DFT results

| compound | symmetry | theory | remark | total spin moment [μB per formula unit] |
|---|---|---|---|---|
| HoTl3 | Pm-3m | rev-vdW-DF2+U+SOC | other calculations of this phase find no net moment | 3.99 |
| ScMnRuSi2 | I-4m2 | PBEsol | - | 2.66 |
| Hf3VNi4 | P4/mmm | LDA | - | 0.00 |
| CuVO(PO4) | Cc | r²SCAN+rVV10 | - | 1.00 |